Simulation summary

| crystal | space group | functional | result |
|---|---|---|---|
| C$_{4}$H$_{4}$N$_{2}$O$_{2}$ | Pbca, #61 | r2SCAN+rVV10 | field gradient Vzz (O) 17.2 ×10²¹ V/m²; field gradient's asymmetry (O) 0.91; quadrupole coupling size (O) 10.7 MHz; highest NQR line (O) 2.86 MHz; field gradient Vzz (N) -7.37 ×10²¹ V/m²; field gradient's asymmetry (N) 0.15 |
| Ba$_{2}$Ir$_{2}$GeSi | P4mm, #99 | r2SCAN+rVV10 | shear modulus 24.0 GPa; Young's modulus 58.9 GPa; Poisson ratio 0.23; density 7.54 g/cm³; hydrostatic bulk modulus 25.5 GPa; universal anisotropy index 6.1 |